Crystal & Symmetry & Method & Remark & Total magnetic moment [μB per formula unit] \\
\hline
ScMnCoNi & F-43m & r2SCAN meta-GGA & - & 5.06 \\
tetragonal Te2V3 & I4/mmm & r2SCAN meta-GGA & the magnetic order is undecided & 1.6 \\
tetragonal Al2GeHf & I4/mmm & r2SCAN meta-GGA & - & 0.00 \\
Hf6Pd16Si7 & Fm-3m & DFT-LDA & - & 0.00 \\
In3Ir4Sb3Te6 & R3 & r2SCAN meta-GGA & - & 0.00 \\
orthorhombic AlScSe3 & Cmc21 & r2SCAN+rVV10 & - & 0.00 \\
tetragonal CoCr2Ga & P4/mmm & r2SCAN meta-GGA & - & 0.00 \\
tetragonal N5Nb4 & I4/m & r2SCAN meta-GGA & - & 0.00 \\
tetragonal HfMgSc6 & P4/mmm & r2SCAN meta-GGA & - & 1.45 \\
RbAgTe & Pnma & HSE06+D3 & - & 0.00 \\
monoclinic BiCaF7 & C2/c & r2SCAN meta-GGA & - & 0.00 \\
tetragonal ClNdO4Y2 & P4/mmm & r2SCAN meta-GGA & doubtful: the cell isn't fully relaxed; another spin order may be lower & 3.00 \\
Ca2AlSnSi2O9F & P1 & r2SCAN meta-GGA & - & 0.00 \\
monoclinic Al2N4SiZn & Pc & HSE06 hybrid DFT & - & 0.00 \\
rhombohedral HgV & R-3m & LDA+SOC & not the ground state & 0.00 \\
Hg6I5Cl & P3m1 & r2SCAN+rVV10 & - & 0.00 \\